Simulation summary

Q: What does PBEsol give for face-centered cubic Re?
A: The unit-cell volume (4 atoms) is 58.39 Å³ and the volume per atom is 14.60 Å³.

Task: estimate the LDA result for CaBi2S4 [R-3m, no. 166].
Answer: unit-cell volume (hexagonal axes, Z = 3) 500.3 Å³

Task: estimate the r2SCAN result for Mg2Ru2As [P4/mbm, no. 127].
Answer: unit-cell volume (10 atoms) 165.6 Å³ and volume per atom 16.56 Å³

Task: estimate the r2SCAN result for GeSi4O10 [P4/mcc, no. 124].
Answer: unit-cell volume 1044 Å³ and number of formula units Z 4

Task: estimate the PBE result for Mg2Zn3O5 [R3m, no. 160].
Answer: unit-cell volume (hexagonal axes, 30 atoms) 369.1 Å³

Q: What does WC give for SnGePt2O8 [Immm, no. 71]?
A: The unit-cell volume is 260.1 Å³, the number of formula units Z is 2 and the volume per atom is 10.84 Å³.

Task: estimate the r2SCAN result for TiSiS [P4/nmm, no. 129].
Answer: unit-cell volume (Z = 2) 89.28 Å³ and volume per atom 14.88 Å³

Task: estimate the r2SCAN result for SrGaP [Pnma].
Answer: unit-cell volume 291.2 Å³ and number of atoms in the cell 12

Task: estimate the r²SCAN+rVV10 result for C12H7Cl4NO2S [P-1].
Answer: unit-cell volume 698.2 Å³ and number of atoms in the cell 54

Q: What does MACE-MPA-0 (machine-learned potential) give for LaRhPt [Imma]?
A: The unit-cell volume is 236.3 Å³ and the number of formula units Z is 4.

Q: What does PBEsol give for Ga3PAs2 [I-4m2, no. 119]?
A: The unit-cell volume (Z = 2) is 261.3 Å³.

Q: What does HISS give for Ta5W4Ru [P4/mmm, no. 123]?
A: The unit-cell volume (10 atoms) is 164.7 Å³.